Computed values

Within r²SCAN with HSE06 band edges, antisite P on the Ga sublattice in CuAu-ordered Ga2AsP (space group P-4m2) (in the growth environment that most promotes this defect) is found to have a formation energy with Fermi level in mid gap of 2.14 eV.
Within r²SCAN+rVV10 with HSE06 band edges, a substitutional Sb atom in trigonal Te (space group P3121) (in the growth environment that most promotes this defect) is found to have a formation energy with Fermi level in mid gap of 0.33 eV.
Within r²SCAN+rVV10 with HSE06 band edges, a S atom occupying a N lattice site in C6H5Cu2N5 (space group P21/c) (4e (0.29, 0.06, 0.78), μi from equilibrium with the host's decomposition phases) (remark: further charges may be stable) is found to have a formation energy with Fermi level in mid gap of 2.37 eV.
Within r²SCAN with HSE06 band edges, a Se atom occupying a P lattice site in CaIn2P2 (space group P63/mmc) (in the growth environment that most promotes this defect) is found to have a formation energy with Fermi level in mid gap of 1.30 eV.